Calculated properties

Compound; Symmetry; System; Functional; Paramagnetic gap from the DMFT optics calculation [eV]; DMFT-calculated reflectivity R at λ = 633 nm [%]; DMFT absorption coefficient at 633 nm [per μm]; Optical spectral weight ratio SW_DMFT/SW_band (0.5 eV cutoff) [%]; Solar absorptivity of the planar metal surface from dynamical mean-field theory [%]
Sr3Ti2O6; No. 44; double counting: following, bands: r2scan, kelvin: 600, wavelength: 633; r2SCAN+DMFT at 600 K with no U on the anions; 0.0; 24; 7.5; 85; 75